TaNbS4 (P-6m2) | DFT-LDA | volume of the unit cell: 106.5 Å³ | number of formula units Z: 1 | volume per atom: 17.75 Å³
ScZrZn2 (Fm-3m) | r²SCAN | volume of the unit cell: 294.2 Å³ | number of formula units Z: 4